DFT results

- As2 Cs4 Mg1 in R-3m: DFT-PBEsol theoretical VBM–CBM gap 0.42 eV
- Ca1 Ir1 O4 in P21: DFT (r2SCAN) d ln M/d ln V 0.87, bulk modulus B 113 GPa
- Ba2 Ca1 O3 S3 Zn3 in R3, -3% biaxial strain in the (0001) plane: hybrid DFT (HSE06) theoretical lowest direct band-gap energy E_dir 3.914 eV
- Ge1 Mg2 N4 Si1 in Pmn21, hydrogen interstitial (H_i): r2SCAN with HSE06 band edges trap level Et − Ev (+/-) 2.78 eV, trap depth Ec − Et (+/-) 1.19 eV